Simulation summary

* Cr3BP (Cmcm), at the lattice parameters of Cr3CP: PBEsol+DMFT electronic specific-heat coefficient γ 18.390 mJ/(mol K²)
* Y3Zn3Si2 (Cmcm): r²SCAN convex hull distance ΔE_hull 43 meV per atom, atomisation energy per atom 3.89 eV per atom, total DOS at the Fermi energy 0.44 per eV per atom, bare electronic specific heat coefficient γ 8.32 mJ/(mol K²), density 5.17 g/cm³
* La2RuInC (P4/mmm): r²SCAN convex hull distance ΔE_hull 83 meV per atom, atomisation energy per atom 5.23 eV per atom, total DOS at the Fermi energy 0.49 per eV per atom, bare electronic specific heat coefficient γ 5.85 mJ/(mol K²), density 7.23 g/cm³
* Zn2ZrF8 (C2/m): r²SCAN heat capacity at constant volume (50 K) 51 J/(mol K), heat capacity at constant volume (100 K) 122 J/(mol K), heat capacity at constant volume (200 K) 201 J/(mol K), heat capacity at constant volume (298 K) 234 J/(mol K), heat capacity at constant volume (600 K) 263 J/(mol K), heat capacity at constant volume (1000 K) 271 J/(mol K)
* ScNiPdIn (F-43m): r²SCAN convex hull distance ΔE_hull 33 meV per atom, atomisation energy per atom 4.44 eV per atom, total DOS at the Fermi energy 0.53 per eV per atom, bare electronic specific heat coefficient γ 5.04 mJ/(mol K²), density 8.26 g/cm³
* Sc3FeIn3Ge2(10-10) slab (P-62m), 6.1 Å thick film: PBEsol+DMFT electronic specific-heat coefficient γ 92.79 mJ/(mol K²)
* ZrTiWSi6 (P2): PBEsol+DMFT electronic specific-heat coefficient γ 5.571 mJ/(mol K²)
* ordered Ba0.5Sr0.5Al2 (F-43m): r²SCAN convex hull distance ΔE_hull 51 meV per atom, atomisation energy per atom 3.28 eV per atom, total DOS at the Fermi energy 0.48 per eV per atom, bare electronic specific heat coefficient γ 3.42 mJ/(mol K²), density 3.75 g/cm³
* MoGe (P4/nmm): PET-OMAD-S (machine-learned potential) lowest optical phonon frequency at Γ (imaginary shown as negative) 160.6 cm^-1, mean coefficient of linear thermal expansion at T = 300 K 8.406 ppm/°C, mode-averaged Grüneisen parameter at T = 300 K 1.820, isobaric heat capacity at 300 K 47.24 J/(mol K), S_298.15 59.20 J/(mol K)
* IrRhIn2(110) slab (Fm-3m), 4.5 Å thick film: PBEsol+DMFT electronic specific-heat coefficient γ 7.300 mJ/(mol K²)
* LaCoAs (I41md), at the lattice parameters of LaRhAs: PBEsol+DMFT electronic specific-heat coefficient γ 15.672 mJ/(mol K²)
* Ti6MoBi2 (P-62m): r²SCAN convex hull distance ΔE_hull 109 meV per atom, atomisation energy per atom 4.34 eV per atom, total DOS at the Fermi energy 0.75 per eV per atom, bare electronic specific heat coefficient γ 15.93 mJ/(mol K²), density 7.73 g/cm³, heat of formation with spin-orbit effects included -0.063 eV per atom
* Y5Ru4Ga (P4/mmm): r²SCAN convex hull distance ΔE_hull 38 meV per atom, atomisation energy per atom 5.25 eV per atom, total DOS at the Fermi energy 0.57 per eV per atom, bare electronic specific heat coefficient γ 13.3 mJ/(mol K²), density 7.54 g/cm³
* Ti2RuSi2 (C2/m): PBEsol+DMFT electronic specific-heat coefficient γ 8.230 mJ/(mol K²)
* Fe2WCSn (P4/mmm), biaxially strained by +1% in the (001) plane: PBEsol+DMFT electronic specific-heat coefficient γ 117.05 mJ/(mol K²)
* Pd4Pt4Al (I4/mmm): r²SCAN convex hull distance ΔE_hull 23 meV per atom, atomisation energy per atom 5.07 eV per atom, total DOS at the Fermi energy 1.10 per eV per atom, bare electronic specific heat coefficient γ 23.31 mJ/(mol K²), density 15.29 g/cm³, heat of formation with spin-orbit effects included -0.316 eV per atom
* Sr2RhAu (Amm2): r²SCAN convex hull distance ΔE_hull 45 meV per atom, atomisation energy per atom 3.61 eV per atom, total DOS at the Fermi energy 0.26 per eV per atom, bare electronic specific heat coefficient γ 2.44 mJ/(mol K²), density 7.17 g/cm³, heat of formation with spin-orbit effects included -0.496 eV per atom
* ordered BaCu3Ga0.5Al0.5 (R-3m): r²SCAN convex hull distance ΔE_hull 88 meV per atom, atomisation energy per atom 3.49 eV per atom, total DOS at the Fermi energy 0.46 per eV per atom, bare electronic specific heat coefficient γ 5.40 mJ/(mol K²), density 6.20 g/cm³
* Zr6SnBi (Amm2): r²SCAN convex hull distance ΔE_hull 36 meV per atom, atomisation energy per atom 5.30 eV per atom, total DOS at the Fermi energy 0.66 per eV per atom, bare electronic specific heat coefficient γ 12.40 mJ/(mol K²), density 8.01 g/cm³, heat of formation with spin-orbit effects included -0.321 eV per atom
* Ag2Al2SeS3 (C2): r²SCAN mean coefficient of linear thermal expansion at T = 300 K 5.915 ppm/°C, mode-averaged Grüneisen parameter at T = 300 K 0.711, isobaric heat capacity at 300 K 178.24 J/(mol K), S_298.15 262.96 J/(mol K)
* La5Zn4Sn (P4/mmm): r²SCAN convex hull distance ΔE_hull 54 meV per atom, atomisation energy per atom 3.30 eV per atom, total DOS at the Fermi energy 0.78 per eV per atom, bare electronic specific heat coefficient γ 18.4 mJ/(mol K²), density 6.53 g/cm³, heat of formation with spin-orbit effects included -0.424 eV per atom
* Ti2As(001) slab (I4/mmm), 7.0 Å thick film: PBEsol+DMFT electronic specific-heat coefficient γ 13.869 mJ/(mol K²)
* WGe3O8 (Immm): PBEsol mean coefficient of linear thermal expansion at T = 300 K 7.992 ppm/°C, mode-averaged Grüneisen parameter at T = 300 K 1.510, isobaric heat capacity at 300 K 227.5 J/(mol K), S_298.15 198.4 J/(mol K)
* SrNi2Si2 (I4/mmm): PBEsol+DMFT electronic specific-heat coefficient γ 7.745 mJ/(mol K²)
* Co2NiSi3P6 (C2), biaxially strained by -2.4% in the (010) plane: PBEsol+DMFT electronic specific-heat coefficient γ 15.19 mJ/(mol K²)
* Ca2MgAg4Ga3 (P-4m2): r²SCAN convex hull distance ΔE_hull 88 meV per atom, atomisation energy per atom 2.87 eV per atom, total DOS at the Fermi energy 0.49 per eV per atom, bare electronic specific heat coefficient γ 11.5 mJ/(mol K²), density 5.88 g/cm³
* Ce3Y5N8 (R-3m): r²SCAN convex hull distance ΔE_hull 15 meV per atom, atomisation energy per atom 6.27 eV per atom, total DOS at the Fermi energy 0.39 per eV per atom, bare electronic specific heat coefficient γ 14.7 mJ/(mol K²), density 6.63 g/cm³
* Nb2CoB2 (Immm): r²SCAN convex hull distance ΔE_hull 42 meV per atom, atomisation energy per atom 6.63 eV per atom, total DOS at the Fermi energy 0.45 per eV per atom, bare electronic specific heat coefficient γ 5.25 mJ/(mol K²), density 7.99 g/cm³
* Mg2Ni4SnSb (P4/mmm): r2SCAN, harmonic, at constant volume harmonic heat capacity CV at 298 K (r2SCAN) 187.2 J/(mol K)
* ScCoP (P-62m): r²SCAN convex hull distance ΔE_hull 11 meV per atom, atomisation energy per atom 5.19 eV per atom, total DOS at the Fermi energy 0.16 per eV per atom, bare electronic specific heat coefficient γ 1.14 mJ/(mol K²), density 5.42 g/cm³
* Tl5NpSe4 (C2/m): r2SCAN+rVV10 convex hull distance ΔE_hull 18 meV per atom, atomisation energy per atom 3.53 eV per atom, total DOS at the Fermi energy 0.15 per eV per atom, bare electronic specific heat coefficient γ 3.5 mJ/(mol K²), density 8.48 g/cm³, heat of formation with spin-orbit effects included -0.706 eV per atom
* Sc5ZrP6 (C2/m): r²SCAN convex hull distance ΔE_hull 0.0 meV per atom, atomisation energy per atom 5.53 eV per atom, total DOS at the Fermi energy 0.17 per eV per atom, bare electronic specific heat coefficient γ 4.8 mJ/(mol K²), density 3.71 g/cm³